DFT results

Task: estimate the r2SCAN meta-GGA result for trigonal AcO₆PbTa (P3̄1c).
Answer: distance to the next valence band 0.00 eV

Q: What does r²SCAN+rVV10 give for monoclinic CsLiSe₂Sn (C2/m)?
A: The distance to the next valence band is 0.32 eV.

Q: What does r2SCAN meta-GGA give for Y2InO4Br (Cmcm)?
A: The distance to the next valence band is 0.00 eV.

Task: estimate the r²SCAN+rVV10 result for rhombohedral Ba₃Bi₂S₄Te₂ (R3̄m).
Answer: distance to the next valence band 0.65 eV

Task: estimate the r²SCAN+rVV10 result for monoclinic BrCdCl₄Ga (C2/m).
Answer: distance to the next valence band 0.04 eV

Q: What does r²SCAN+rVV10 give for C16H15N3O3S (P-1)?
A: The distance to the next valence band is 0.14 eV.

Task: estimate the r²SCAN+rVV10 result for monoclinic Br₆K₂NaY (P2₁/c).
Answer: distance to the next valence band 0.00 eV

Task: estimate the r²SCAN+rVV10 result for orthorhombic BaGa₂Se₄ (Cccm).
Answer: distance to the next valence band 0.00 eV